Calculated properties

When YGaAlN3 in C2/m is calculated with PET-OMAD-S (machine-learned potential), the volume of the conventional unit cell is 263.4 Å³, the number of atoms in the cell is 24 and the volume per atom is 10.97 Å³.
We ran r²SCAN on ordered Ta0.75Nb0.25As0.5P0.5 in Cm, No. 8 and found that its volume of the conventional unit cell (16 atoms) is 265.8 Å³ and its volume per atom is 16.61 Å³.
When Ba2CaMgZn2Se6 in C2/m is calculated with PBEsol, the volume of the conventional unit cell (Z = 2) is 610.4 Å³.
When Be2CdSe3 in Fdd2, No. 43 is calculated with HSE06, the volume of the conventional unit cell (Z = 16) is 1957 Å³ and the volume per atom is 20.39 Å³.
We ran r²SCAN on Ba2Bi2O5 in Ima2, No. 46 and found that its volume of the conventional unit cell (36 atoms) is 709.6 Å³ and its volume per atom is 19.71 Å³.
When Na2ThP2 in P-3m1 is calculated with PBEsol+D4+SOC, the volume of the conventional unit cell is 117.9 Å³ and the number of formula units Z is 1.
We ran PBEsol on ordered MgSe0.25Te0.75 in R3m, No. 160 and found that its volume of the conventional unit cell (hexagonal axes) is 754.9 Å³ and its number of atoms in the cell is 24.
When MnRuGa2 in Fm-3m is calculated with r²SCAN, the volume of the conventional unit cell (16 atoms) is 220.5 Å³.
We ran PBE+D3 on rhombohedral S in R-3 and found that its volume of the conventional unit cell (hexagonal axes) is 404.3 Å³, its number of atoms in the cell is 18 and its volume per atom is 22.46 Å³.
When C6H8N3O5Re in P-1, No. 2 is calculated with r2SCAN+D3(BJ), the volume of the conventional unit cell is 459.1 Å³ and the number of formula units Z is 2.
We ran r²SCAN on ordered K0.5Na0.5N3 in Cmme, No. 67 and found that its volume of the conventional unit cell is 460.8 Å³ and its number of atoms in the cell is 32.
When Ba4SnZr5O15 in Cmmm, No. 65 is calculated with PBE, the volume of the conventional unit cell (Z = 2) is 749.7 Å³.